Simulation summary

According to r2SCAN, GdPtAl4Ge2 (space group R-3m) has a cell volume V (hexagonal axes) of 470.3 Å³ and a number of atoms in the cell of 24.
According to r2SCAN, V$_{72}$MnGe$_{23}$N$_{24}$ (space group Fmm2, orthorhombic) has a cell volume V (480 atoms) of 5654 Å³.
At the MACE-MPA-0 (machine-learned potential) level, NaTiNb2O6 (space group P4/mmm) shows a unit cell volume of 128.7 Å³, a number of atoms in the cell of 10 and a volume per atom of 12.87 Å³.
At the optB88-vdW level, Mo3ReS8 (space group P-6m2, #187) shows a unit cell volume (12 atoms) of 221.4 Å³.
At the r2SCAN level, ScAu4 (space group I4/m) shows a conventional cell volume (Z = 2) of 177.1 Å³.
According to PBE, NaLaIrO$_4$ (space group I4mm, tetragonal) has a unit cell volume (Z = 2) of 189.3 Å³.
According to r2SCAN, TiSi$_2$O$_3$N$_2$ (space group Cmcm, orthorhombic) has a cell volume V (Z = 4) of 315.8 Å³.
According to r2SCAN+D4, NH$_3$I (space group R$\bar{3}$m, rhombohedral) has a conventional cell volume (hexagonal axes) of 471.3 Å³, a number of atoms in the cell of 30 and a volume per atom of 15.71 Å³.
According to PBE+D3(BJ), GaNbSe$_4$ (space group P2/m, monoclinic) has a unit cell volume of 132.5 Å³ and a number of atoms in the cell of 6.
According to PBE, Pt$_2$B$_2$O (space group I4/mmm, tetragonal) has a cell volume of 142.9 Å³ and a number of atoms in the cell of 10.
At the PET-OMAD-S (machine-learned potential) level, ZrVMo (space group P3m1, trigonal) shows a unit cell volume of 48.96 Å³, a number of atoms in the cell of 3 and a volume per atom of 16.32 Å³.
According to PET-OMat-S (machine-learned potential), MoSi (space group Cmcm) has a volume of the unit cell of 114.0 Å³ and a number of atoms in the cell of 8.
According to PBE, Cd$_6$STe$_5$ (space group Cm, monoclinic) has a unit-cell volume of 826.1 Å³, a number of formula units Z of 2 and a volume per atom of 34.42 Å³.
According to r2SCAN, CsAcCdTe3 (space group Cmcm) has a unit-cell volume (Z = 4) of 1032 Å³.
According to optB88-vdW, In$_3$Al$_2$P$_4$Sb (space group R3m, rhombohedral) has a volume of the unit cell (hexagonal axes) of 779.7 Å³ and a number of atoms in the cell of 30.
At the HSE06 level, Pb$_6$CdTe$_7$ (space group I4/mmm, tetragonal) shows a cell volume of 944.5 Å³, a number of formula units Z of 2 and a volume per atom of 33.73 Å³.
According to r2SCAN+rVV10, Sr$_2$CuO$_2$Cl$_2$ (space group I4/mmm, tetragonal) has a unit cell volume (14 atoms) of 242.6 Å³ and a volume per atom of 17.33 Å³.
At the SCAN+rVV10 level, InGaAs2 (space group I-42d) shows a unit cell volume of 401.7 Å³ and a number of formula units Z of 4.
At the r2SCAN level, Sr3FeNb2O9 (space group P-3m1) shows a volume of the unit cell (Z = 1) of 192.6 Å³ and a volume per atom of 12.84 Å³.
According to r2SCAN+U, Cs$_3$MnO$_3$ (space group P2$_1$/c, monoclinic) has a conventional cell volume of 661.9 Å³ and a number of formula units Z of 4.
At the PBEsol level, Co$_7$Pd (space group Imm2, orthorhombic) shows a unit cell volume (Z = 2) of 175.9 Å³ and a volume per atom of 11.00 Å³.
At the BEEF-vdW level, pyrochlore KOs$_2$O$_6$ shows a unit-cell volume of 1066 Å³ and a number of atoms in the cell of 72.
According to r2SCAN+rVV10, InSnTe (space group R$\bar{3}$m, rhombohedral) has a unit-cell volume (hexagonal axes) of 645.1 Å³ and a number of formula units Z of 6.
At the LDA level, La$_2$PtCuGe$_2$ (space group P$\bar{6}$m2, hexagonal) shows a unit-cell volume of 128.3 Å³, a number of atoms in the cell of 6 and a volume per atom of 21.39 Å³.
According to PBEsol, CaPtAs (space group P$\bar{6}$m2, hexagonal) has a volume of the conventional unit cell of 62.28 Å³, a number of formula units Z of 1 and a volume per atom of 20.76 Å³.
At the PBEsol level, Hf$_2$Rh$_2$Zn (space group Immm, orthorhombic) shows a conventional cell volume (Z = 2) of 170.6 Å³.
According to PBEsol, TiGe3O8 (space group P-4m2) has a volume of the conventional unit cell of 261.2 Å³ and a number of atoms in the cell of 12.
At the PBEsol level, NbPt$_3$ (space group P6$_3$/mmc, hexagonal) shows a conventional cell volume of 123.1 Å³, a number of formula units Z of 2 and a volume per atom of 15.39 Å³.
At the r2SCAN+rVV10 level, BaSiSe$_3$ (space group C2/m, monoclinic) shows a volume of the unit cell of 566.0 Å³, a number of atoms in the cell of 20 and a volume per atom of 28.30 Å³.
At the LAK level, In3GaN4 (space group P3m1) shows a volume of the conventional unit cell of 120.5 Å³, a number of formula units Z of 1 and a volume per atom of 15.07 Å³.
According to r2SCAN+SOC, SrYSi (space group I4/mmm, tetragonal) has a unit cell volume (12 atoms) of 361.4 Å³ and a volume per atom of 30.11 Å³.
At the PBEsol level, Lu$_3$SnC (space group Pm$\bar{3}$m, cubic) shows a cell volume of 103.1 Å³ and a number of formula units Z of 1.